Simulation summary

crystal	space group	method	result	experimental value
hexagonal plutonium (Pu)	P6_3/mmc	r2SCAN meta-GGA	formation energy relative to the convex hull 55 meV per atom; cohesive energy per atom 3.21 eV atom⁻¹; total density of states (TDOS) at EF 2.16 per eV per atom; bare Sommerfeld coefficient 5.10 mJ/(mol K²); mass density 15.97 g/cc; E_form (SOC) 0.047 eV atom⁻¹	Pu (P21/m): cohesive energy = 87.1 kcal/mol (enthalpy of atomisation at 298 K, vapor pressure), Sommerfeld coefficient = 16 mJ/(mol K²), density = 19840 kg/m³ (at STP)
cubic CaSc3Fe	Pm-3m	r2SCAN meta-GGA	formation energy relative to the convex hull 179 meV per atom; cohesive energy per atom 3.64 eV atom⁻¹; total density of states (TDOS) at EF 0.74 per eV per atom; bare Sommerfeld coefficient 8.70 mJ/(mol K²); mass density 3.06 g/cc	-
tetragonal MoCr2Ge	P4_2/mmc	r2SCAN meta-GGA	formation energy relative to the convex hull 76 meV per atom; cohesive energy per atom 4.12 eV atom⁻¹; total density of states (TDOS) at EF 0.60 per eV per atom; bare Sommerfeld coefficient 5.60 mJ/(mol K²); mass density 8.15 g/cc	-
cubic Sr2MgTaO6	Fm-3m	r2SCAN meta-GGA	formation energy relative to the convex hull 87 meV per atom; cohesive energy per atom 6.04 eV atom⁻¹; total density of states (TDOS) at EF 0.33 per eV per atom; bare Sommerfeld coefficient 7.8 mJ/(mol K²); mass density 6.17 g/cc; E_form (SOC) -3.012 eV atom⁻¹	-